Simulation summary

We ran r2SCAN meta-GGA on monoclinic Zr3NiPd3As4 (#6) and found that its energy above the convex hull is 22 meV/atom, its cohesive energy (E_coh) is 5.04 eV per atom, its DOS(EF) is 0.11 per eV per atom, its unenhanced Sommerfeld coefficient γ is 2.9 mJ/(mol K²) and its density is 8.08 g/cc.

When tetragonal ScRhCuZn (#119) is calculated with r2SCAN meta-GGA, the energy above the convex hull is 98 meV/atom, the cohesive energy (E_coh) is 4.22 eV per atom, the DOS(EF) is 0.40 per eV per atom, the unenhanced Sommerfeld coefficient γ is 3.80 mJ/(mol K²) and the density is 7.85 g/cc.

We ran PBEsol+DMFT on tetragonal CoAuSn (#139) and found that its Sommerfeld coefficient is 9.366 mJ/(mol K²).

When rhombohedral Ba3Pd7Ag2 (#166) is calculated with r2SCAN meta-GGA, the energy above the convex hull is 0.0 meV/atom, the cohesive energy (E_coh) is 3.91 eV per atom, the DOS(EF) is 0.20 per eV per atom, the unenhanced Sommerfeld coefficient γ is 5.8 mJ/(mol K²) and the density is 9.07 g/cc.

When AgZn3 (P-6m2) is calculated with r2SCAN meta-GGA, the energy above the convex hull is 19 meV/atom, the cohesive energy (E_coh) is 1.84 eV per atom, the DOS(EF) is 0.23 per eV per atom, the unenhanced Sommerfeld coefficient γ is 2.16 mJ/(mol K²) and the density is 8.42 g/cc.

We ran r2SCAN meta-GGA on orthorhombic Ca2Co2Ir3B4 (#69) and found that its energy above the convex hull is 98 meV/atom, its cohesive energy (E_coh) is 5.94 eV per atom, its DOS(EF) is 0.44 per eV per atom, its unenhanced Sommerfeld coefficient γ is 11.6 mJ/(mol K²), its density is 9.65 g/cc and its ΔEf with SOC is -0.503 eV per atom.

When V3Al (Pm-3n) is calculated with PBEsol+DMFT, the Sommerfeld coefficient is 32.320 mJ/(mol K²).

When L12 LaPd3 (Pm-3m) is calculated with r2SCAN meta-GGA, the energy above the convex hull is 0.0 meV/atom, the cohesive energy (E_coh) is 4.88 eV per atom, the DOS(EF) is 0.23 per eV per atom, the unenhanced Sommerfeld coefficient γ is 2.16 mJ/(mol K²) and the density is 10.26 g/cc. In the lab, LaPd3 (Pm-3m) shows a Sommerfeld coefficient of 1.674 mJ/(mol K²) (AuCu3 type, fit including spin-fluctuation T^2 ln T term, low-temperature heat capacity).